{"compound": "tetragonal ordered ZnTe₀.₂Se₀.₈", "space_group": "I4̄m2", "system": "antisite Te on the Se sublattice, 4f site at (0, 0.5, 0.65), at the chemical potential limit giving the lowest defect formation energy", "method": "r2SCAN with HSE06 band edges", "formation energy ΔEf with the Fermi level at the center of the bandgap [eV]": 0.10}
{"compound": "tetragonal Al1 Sr5 Zn4", "space_group": "P4/mmm", "method": "r²SCAN", "ε2^inter(0.5 eV)": 63, "ε2^inter(0.75 eV)": 41, "ε2^inter(1 eV)": 18, "ε2^inter(1.25 eV)": 11, "ε2^inter(1.5 eV)": 11, "ε2^inter(2 eV)": 13}
{"compound": "C15 HfCo₂", "space_group": "Fd3̄m", "method": "r²SCAN", "Hf 5d contribution to N(EF) in states per eV per Hf atom": 0.39, "Co 3d contribution to N(EF) in states per eV per Co atom": 0.34}
{"compound": "BaNiRu2O8", "space_group": "C2/m", "method": "r2SCAN+U", "heat of formation [eV atom⁻¹]": -1.44}
{"compound": "ZrCo2Cu", "space_group": "P4/mmm", "method": "r²SCAN", "normalized volume derivative of the magnetic moment, (V/M)(dM/dV)": 2.71, "bulk modulus under hydrostatic loading [GPa]": 169}
{"compound": "trigonal Ca3 Cd1 Mg1 O5", "space_group": "P3m1", "method": "HSE", "calculated minimum vertical gap between the valence and conduction bands [eV]": 2.82}
{"compound": "CeRu4P12", "space_group": "Im-3", "method": "HSEsol", "calculated band-gap energy [eV]": 0.39, "lab value": "optical gap 0.2 eV (filled skutterudite, optical)"}
{"compound": "calcium-ferrite-type CaGa₂O₄", "space_group": "Pnma", "method": "r²SCAN", "elastic shear modulus [GPa]": 103, "elastic modulus (E) [GPa]": 260.9}